DFT results

## glassy SbSe9
r²SCAN+rVV10 results
remark: a learned potential made the glass
vibrational specific heat (harmonic, T = 100 K): 0.222 J g⁻¹ K⁻¹
vibrational specific heat (harmonic, T = 150 K): 0.257 J g⁻¹ K⁻¹
vibrational specific heat (harmonic, T = 200 K): 0.274 J g⁻¹ K⁻¹
vibrational specific heat (harmonic, T = 250 K): 0.282 J g⁻¹ K⁻¹
vibrational specific heat (harmonic, T = 300 K): 0.287 J g⁻¹ K⁻¹
vibrational specific heat (harmonic, T = 400 K): 0.292 J g⁻¹ K⁻¹

## glassy Sn–O–Sb (31.8 at.% Sn, 66.9 at.% O and 1.3 at.% Sb)
r²SCAN+rVV10 results
remark: a learned potential made the glass
vibrational specific heat (harmonic, T = 500 K): 0.443 J g⁻¹ K⁻¹
vibrational specific heat (harmonic, T = 600 K): 0.458 J g⁻¹ K⁻¹

## glassy BN:H (40 at.% B, 29 at.% N and 31 at.% H, 2.009 g/cc)
r²SCAN+rVV10 results
remark: a learned potential made the glass
vibrational specific heat (harmonic, T = 100 K): 0.208 J g⁻¹ K⁻¹
vibrational specific heat (harmonic, T = 150 K): 0.398 J g⁻¹ K⁻¹
vibrational specific heat (harmonic, T = 200 K): 0.608 J g⁻¹ K⁻¹
vibrational specific heat (harmonic, T = 250 K): 0.822 J g⁻¹ K⁻¹
vibrational specific heat (harmonic, T = 300 K): 1.03 J g⁻¹ K⁻¹
vibrational specific heat (harmonic, T = 400 K): 1.39 J g⁻¹ K⁻¹

## glassy Al29.8Sr6Zr4.4O59.7
r²SCAN+rVV10 results
remark: a learned potential made the glass
vibrational specific heat (harmonic, T = 100 K): 0.222 J g⁻¹ K⁻¹
vibrational specific heat (harmonic, T = 150 K): 0.356 J g⁻¹ K⁻¹
vibrational specific heat (harmonic, T = 200 K): 0.469 J g⁻¹ K⁻¹
vibrational specific heat (harmonic, T = 250 K): 0.560 J g⁻¹ K⁻¹
vibrational specific heat (harmonic, T = 300 K): 0.632 J g⁻¹ K⁻¹
vibrational specific heat (harmonic, T = 400 K): 0.729 J g⁻¹ K⁻¹

## amorphous Bi66Pb34 oxide
r²SCAN+rVV10 results
remark: a learned potential made the glass; the cells have voids
vibrational specific heat (harmonic, T = 500 K): 0.238 J g⁻¹ K⁻¹
vibrational specific heat (harmonic, T = 600 K): 0.242 J g⁻¹ K⁻¹